## AlAgCs₂As₂ [Ibam, orthorhombic]
r²SCAN+rVV10 results
net magnetic moment: 0.00 μB/formula unit

## TaRuSrO₆ [P312, trigonal]
r²SCAN results
net magnetic moment: 0.00 μB/formula unit

## Mn₄CaGe₆ [I4̄2m, tetragonal]
HSEsol results
remark: other calculations of this phase find no net moment
net magnetic moment: 10.31 μB/formula unit

## RuAg2CuO4 [P2/m]
r²SCAN results
remark: other calculations of this phase find no net moment
net magnetic moment: 2.01 μB/formula unit

## InPt₅Si [P4/mmm, tetragonal]
r²SCAN results
net magnetic moment: 0.00 μB/formula unit

## Ag₅CaP [I4/mmm, tetragonal]
r²SCAN results
net magnetic moment: 0.00 μB/formula unit

## Tl₂Zr₂Sc₂C₃ [P3̄m1, trigonal]
r²SCAN results
net magnetic moment: 0.00 μB/formula unit

## yttrium zirconate [Cm, monoclinic]
r²SCAN results
net magnetic moment: 0.00 μB/formula unit